Calculated properties

crystal, symmetry, theory, result
TiNbIn, P63/mmc, DFT (r2SCAN), shortest Ti–In bond length 2.76 Å; shortest Nb–Nb distance 2.81 Å
Cr(PO4)F, C2/c, r2SCAN+U, shortest P–O bond length 1.53 Å; shortest Cr–O bond length 1.86 Å; shortest Cr–F bond length 1.91 Å
palladium diantimonide, "Pnnm, #58", DFT (r2SCAN), shortest Pd–Sb bond length 2.66 Å
C12H18MoN6O3, R-3, r2SCAN+rVV10, shortest C–H bond length 1.07 Å; shortest C–N bond length 1.33 Å; shortest Mo–O bond length 1.74 Å
K2PaF6, "P42/mnm, #136", DFT (r2SCAN), shortest Pa–F bond length 2.20 Å; shortest K–F bond length 2.59 Å
Ba3Cu2F12, Pnnm, DFT (r2SCAN), shortest Cu–F bond length 1.85 Å; shortest Ba–F bond length 2.60 Å
MoPd8Pt2, "P-1, #2", DFT (r2SCAN), shortest Mo–Pt bond length 2.68 Å; shortest Pd–Pd distance 2.70 Å; shortest Pd–Pt bond length 2.72 Å
Ag3AuTe2, "Ibam, #72", r2SCAN+rVV10, shortest Au–Te bond length 2.62 Å; shortest Ag–Au bond length 2.88 Å; shortest Ag–Te bond length 2.88 Å
MgPt6Al8, "R-3, #148", DFT (r2SCAN), shortest Pt–Al bond length 2.49 Å; shortest Mg–Pt bond length 2.65 Å
NaCa2C3H, P4/mbm, DFT (r2SCAN), shortest C–C distance 1.33 Å; shortest Na–H bond length 1.94 Å; shortest Ca–H bond length 2.54 Å
MgTi2Ta, "P4/mmm, #123", DFT (r2SCAN), shortest Ti–Ta bond length 2.79 Å; shortest Mg–Ti bond length 3.02 Å
Ti4Co3Rh, "R-3m, #166", DFT (r2SCAN), shortest Ti–Co bond length 2.56 Å; shortest Ti–Rh bond length 2.63 Å